Calculated properties

compound & space group & method & cell volume V (Z = 2) [Å³] \\
\hline
KLaTiO4 & P4/nmm & revPBE & 210.1 \\